Ga3 Pt1 Y1 in I4̄m2
functional: MACE-MPA-0 (machine-learned potential)
unit cell volume (Z = 2): 183.3 Å³